PbPoSe3 (R3m, #160) by HSE06 (remark: without spin-orbit coupling) → calculated band gap 0.08 eV
I41/amd HfSiO4(100) on Pnma SrZnO2(001) by r2SCAN+rVV10 with HSE06 band edges → VBO (HfSiO4 − SrZnO2) -0.07 eV, CBO (HfSiO4 − SrZnO2) 3.37 eV
Ta3SBr7 (Cm) by r2SCAN+rVV10 → electron effective mass 3.00 m_0
Bi2PdCo2 (I4/mmm, #139) by r2SCAN → bulk modulus B0 101 GPa
ZnCN2 (I-42d), Cr on Zn's site by r2SCAN with HSE06 band edges → (+2/+1) defect level above the top of the valence band 0.33 eV, (+2/+1) defect level below the bottom of the conduction band 4.57 eV, (+1/0) defect level above the top of the valence band 2.07 eV, (+1/0) defect level below the bottom of the conduction band 2.83 eV, (0/−1) defect level above the top of the valence band 3.76 eV, (0/−1) defect level below the bottom of the conduction band 1.14 eV
Ca4FeMn2C5 (C2/m) by PBEsol → density of states within about 0.4 eV of the Fermi energy 0.596 states/eV per atom, spin polarization ratio near the Fermi energy -45.48 %, Voigt–Reuss–Hill shear modulus 35.95 GPa, Hill-averaged Young's modulus 93.88 GPa, Γ-point frequency of the computational cell's topmost phonon branch 1562 cm⁻¹, maximum local spin moment 2.216 Bohr magnetons
AgVF6 (C2/m) by r2SCAN → pressure coefficient of the band gap dE_g/dP -30.8 meV/GPa, calculated V(dE_g/dV) 0.18 eV, calculated hydrostatic deformation potential of the lowest direct gap (dE/d ln V) 0.18 eV, inverse volume compressibility 5.8 GPa
TcMo2VU8 (Pmmm, #47), (011) face by LDA → surface energy 2.49 J m-2
NpSrLi2Cl8 (P2/m, #10) by r2SCAN+U → formation energy from the elements -2.22 eV/atom
BaSrW2O8 (I-4m2) by r2SCAN → average volume of barium atoms by Bader partitioning 23.4 Å3, average volume of strontium atoms by Bader partitioning 17.8 Å3, average volume of tungsten atoms by Bader partitioning 11.8 Å3, average volume of oxygen atoms by Bader partitioning 19.1 Å3
SnCdSc (Cmmm, #65) by r2SCAN → unscreened intraband plasma energy 4.15 eV, smallest principal Drude plasma energy ħω_p 3.81 eV, lowest-energy plasmon 12.87 eV, −ε1/ε2 at 633 nm 0.18, total solar absorptance of an opaque surface 40 %, luminous transmittance T_lum for a 10 nm thin film 19 %
Pt6CoV (P4/mmm, #123) by r2SCAN → unsigned quadrupole coupling constant (QCC) of Co 46.2 MHz, maximum cobalt nuclear quadrupole resonance (NQR) frequency 9.90 MHz
ScY3La4Te8 (R-3m, #166) by r2SCAN+rVV10 → DOS(EF) 0.63 per eV per atom
VCd2Cl6 (R-3, #148) by r2SCAN+U+rVV10 → occupation n_4d per Cd atom 10, occupied Cd 4d band center relative to the valence band maximum -8.56 eV, occupation n_3d per V atom 3.6, occupied V 3d band center relative to the valence band maximum -0.90 eV, occupation n_3p per Cl atom 5.6, occupied Cl 3p band center relative to the valence band maximum -3.52 eV
Ga2InSc2N5 (R-3m, #166), neutral Ga(In), 40-atom supercell by HSE06 → calculated width of the largest electronic gap close to EF 2.065 eV, calculated E_gap (HOMO-LUMO) 2.065 eV
MnMoC (P2_1/c, #14), (11-1) face by r2SCAN → surface energy 2.20 J m-2